Compound & Space group & Case & Functional & Total magnetic moment in charge state +1 [μ_B] & Total magnetic moment in charge state 0 [μ_B] & Total magnetic moment in charge state -1 [μ_B] \\
\hline
2H-tungsten disulfide & No. 194 & Mo–H complex (Mo_W–H_i) & HSE06 & 0 & 1 & 0 \\